Simulation summary

According to hybrid DFT (HSE06), Ca2Al3O6 (I-43m, cubic) has a volume of the unit cell (44 atoms) of 725.6 Å³.

At the DFT (PBE) level, CuBe3 (P63/mmc) shows a unit cell volume (Z = 2) of 71.28 Å³ and a volume per atom of 8.910 Å³.

At the r2SCAN+D3(BJ) level, UNBr (P4/nmm) shows a volume of the conventional unit cell of 125.5 Å³ and a number of formula units Z of 2.

At the HSEsol level, RaAu2Cl6 (Immm, orthorhombic) shows a unit cell volume of 496.3 Å³, a number of atoms in the cell of 18 and a volume per atom of 27.57 Å³.